First-principles data

Formula & Symmetry & Theory & Bulk resistivity times mean free path along the axis where the product is largest [×10⁻¹⁶ Ω m²] \\
\hline
tetragonal CaLa$_{2}$Mg & P4mm & r²SCAN & 22.7 \\